Calculated properties

Formula	Space group	System	Theory	Remark	Result
2D heterostructure GaGeTe/PtSeTe	-	-	HSE06 with r²SCAN's spin-orbit shift	-	calculated band gap E_g of PtSeTe 1.131 eV; calculated band gap E_g of GaGeTe 1.585 eV
Gd2Tl	P63/mmc	-	r2SCAN meta-GGA	-	free-carrier plasma energy without interband screening 2.06 eV; solar absorptance of an opaque sample 49 %; T_lum (film thickness 10 nm) 31 %; mean imaginary dielectric constant ε₂ due to interband transitions at wavelengths of 800 to 2500 nm 28
Y2CdGe2	P4/mbm	electrons	r²SCAN with spin–orbit coupling	The undoped crystal's own electrons and holes change the coefficient by 10 μV/K or more up to 10²¹ per cm³ at 300 K, up to 10²¹ at 600 K and up to 10²¹ at 900 K, and the second set's often at heavier doping and lower temperature too. Those values, of which some even have their sign reversed, hang on the overlap, and on giving electrons and holes the same relaxation time. r2SCAN can close a real gap. HSE06 gives these bands no gap	highest power factor normalised by the relaxation time at 300 K 0.034 ×10¹⁰ W/(m K² s)
Sr3In3Sn	C2/m	-	r2SCAN meta-GGA	-	plasma frequency 1.85 eV; root-mean-square Fermi velocity 3.29 ×10⁵ m/s; electrical resistivity times electron MFP 51.8 ×10⁻¹⁶ Ω m²; minimum plasma energy ħω_p 1.04 eV; Drude plasma energy (maximum over directions) 2.81 eV; ρλ product along the best axis 24.1 ×10⁻¹⁶ Ω m²
film of Pt(111) on NaCl(001)	-	-	r²SCAN+rVV10	this method failed a lab check: a work of adhesion's change between two substrates	ideal work of separation 0.54 J/m²; work of adhesion (lesser of the work of separation and twice the metal surface energy) 0.54 J/m²; equilibrium contact angle 138 deg
2H-CSi	P63mc	-	r2SCAN meta-GGA	-	Si-projected mean phonon frequency 469 cm⁻¹; C-projected mean phonon frequency 735 cm⁻¹
AuLaOTe	Cmme	-	r2SCAN meta-GGA	-	closest La–O contact distance 2.42 Å; closest Au–Te contact distance 2.65 Å
As2BFe4	I4/mcm	compare: mixture	DFT (PBEsol)	-	volume V from the PBE functional revised for solids (PBEsol) 11.06 Å3/atom; PBEsol formation energy -0.220 eV/atom; highest PBEsol on-site magnetic moment 1.10 μB